{"formula": "LiCrW2O8", "sg": "C2/c", "case": "at 300 K", "xc": "r2SCAN+U", "κ-weighted median phonon group velocity for transport along the most conductive direction [km s⁻¹]": 2.2, "τ_median of heat carriers along the axis of largest κ [ps]": 10}
{"formula": "Bi2Sb2S3", "sg": "R-3m", "case": "at 300 K", "xc": "r2SCAN+rVV10", "median group speed of heat-carrying modes in the direction of poorest heat conduction [km s⁻¹]": 0.91, "median relaxation time of heat-carrying phonons along the lowest-κ direction [ps]": 43}
{"formula": "β-Si3N4", "sg": "P63/m", "case": "at 300 K", "xc": "r²SCAN", "κ-weighted median phonon group velocity for transport along the most conductive direction [km s⁻¹]": 4.9, "τ_median of heat carriers along the axis of largest κ [ps]": 30}
{"formula": "CrBON", "sg": "Pmc21", "case": "at 600 K", "xc": "r²SCAN", "κ-weighted median phonon group velocity for transport along the most conductive direction [km s⁻¹]": 3.7, "τ_median of heat carriers along the axis of largest κ [ps]": 1.8}
{"formula": "PdGeS3", "sg": "C2/m", "case": "at 300 K", "xc": "r2SCAN+rVV10", "median group speed of heat-carrying modes in the direction of poorest heat conduction [km s⁻¹]": 1.1, "median relaxation time of heat-carrying phonons along the lowest-κ direction [ps]": 26}
{"formula": "Sc4OsCl4", "sg": "C2/c", "case": "at 300 K", "xc": "r²SCAN", "median group speed of heat-carrying modes in the direction of poorest heat conduction [km s⁻¹]": 1.8, "median relaxation time of heat-carrying phonons along the lowest-κ direction [ps]": 11}
{"formula": "LaB2O4F", "sg": "Pbca", "case": "at 300 K", "xc": "r²SCAN", "median velocity of the phonons responsible for heat conduction [km s⁻¹]": 3.3}
{"formula": "ZnNbO3F", "sg": "C2/m", "case": "at 300 K", "xc": "r²SCAN", "median group speed of heat-carrying modes in the direction of poorest heat conduction [km s⁻¹]": 1.8, "median relaxation time of heat-carrying phonons along the lowest-κ direction [ps]": 7.4}
{"formula": "BaGeTeO6", "sg": "P312", "case": "at 300 K", "xc": "r²SCAN", "κ-weighted median phonon group velocity for transport along the most conductive direction [km s⁻¹]": 2.2, "τ_median of heat carriers along the axis of largest κ [ps]": 10}
{"formula": "BaSrAuN", "sg": "Cmcm", "case": "at 300 K", "xc": "r2SCAN+rVV10", "median group speed of heat-carrying modes in the direction of poorest heat conduction [km s⁻¹]": 1.3, "median relaxation time of heat-carrying phonons along the lowest-κ direction [ps]": 18}
{"formula": "Au2TeS", "sg": "Cm", "case": "at 600 K", "xc": "r2SCAN+rVV10", "median group speed of heat-carrying modes in the direction of poorest heat conduction [km s⁻¹]": 0.70, "median relaxation time of heat-carrying phonons along the lowest-κ direction [ps]": 11}
{"formula": "NbF4", "sg": "I4/mmm", "case": "at 300 K", "xc": "r2SCAN+rVV10", "median group speed of heat-carrying modes in the direction of poorest heat conduction [km s⁻¹]": 1.7, "median relaxation time of heat-carrying phonons along the lowest-κ direction [ps]": 0.96}
{"formula": "α-V2O5", "sg": "Pmmn", "case": "at 300 K", "xc": "r2SCAN+rVV10", "κ-weighted median phonon group velocity for transport along the most conductive direction [km s⁻¹]": 3.1, "τ_median of heat carriers along the axis of largest κ [ps]": 4.6}
{"formula": "Y2Mo4O15", "sg": "P21/c", "case": "at 300 K", "xc": "r²SCAN", "median velocity of the phonons responsible for heat conduction [km s⁻¹]": 2.1}
{"formula": "SrCu(SO4)2", "sg": "P-1", "case": "at 300 K", "xc": "r²SCAN", "κ-weighted median phonon group velocity for transport along the most conductive direction [km s⁻¹]": 2.1, "τ_median of heat carriers along the axis of largest κ [ps]": 2.0}
{"formula": "Sr2YAlS5", "sg": "Cmc21", "case": "at 300 K", "xc": "r²SCAN", "κ-weighted median phonon group velocity for transport along the most conductive direction [km s⁻¹]": 1.8, "τ_median of heat carriers along the axis of largest κ [ps]": 4.9}